Calculated properties

Within PET-OMAD-S (machine-learned potential), Sn(Ge) in argutite (germanium dioxide) (1 in 16) is found to have a substitution energy of 0.6 eV.

Bi(Se) (next to 3 Ta) in ZrTaSe4 in P-3m1, #164 (1 in 16) was studied in r2SCAN+SOC (remark: doubtful: it includes the strain energy of another functional's geometry), where its substitution energy equals 1.9 eV.

Cu(Ga) (site 2 of 2) in monoclinic gallium(III) selenide (1 in 12) was studied in DFT-LDA (remark: doubtful: it includes the strain energy of another functional's geometry), where its substitution energy equals 1.9 eV.

Within r2SCAN meta-GGA, Pt substituting for Ti (site 3 of 4) in TiVO3 in P1 (1 in 8) (remark: not the ground state; doubtful: two programs disagree under PBEsol) is found to have a substitution energy of 7.0 eV.

Within optB86b-vdW, Ge(Ga) in chalcopyrite copper gallium sulfide (1 in 8) (remark: doubtful: it includes the strain energy of another functional's geometry) is found to have a substitution energy of 1.8 eV.

Zr(Nb) in Nb2Zn3Ga in R-3m, #166 (1 in 8) was studied in r2SCAN meta-GGA, where its substitution energy equals -0.3 eV.

Br(Se) (site 1 of 2) in Pb7S2Se3Te2 in P-1, #2 (1 in 6) was studied in PET-OMAD-S (machine-learned potential), where its substitution energy equals -0.3 eV.

Al(B) (site 3 of 3) in Ti2B3 in C2/c, #15 (1 in 30) was studied in HSE06 hybrid DFT (remark: doubtful: it includes the strain energy of another functional's geometry), where its substitution energy equals 3.5 eV.

As(S) (site 3 of 5) in NbW3S5Te3 in P3m1, #156 (1 in 15) was studied in DFT-LDA (remark: doubtful: it includes the strain energy of another functional's geometry), where its substitution energy equals 1.7 eV.

Pd(In) in InP (indium phosphide) (1 in 16) was studied in DFT (PBEsol), where its substitution energy equals 1.5 eV.